DFT results

Formula  Space group  Functional  Result
BeCu₂SiSe₄  I4̄2m, #121  r2SCAN meta-GGA  volume of the unit cell 315.4 Å³; number of formula units Z 2
Ba2Ir3RhGa10  Cm  MACE-MPA-0 (machine-learned potential)  volume of the unit cell (Z = 2) 664.1 Å³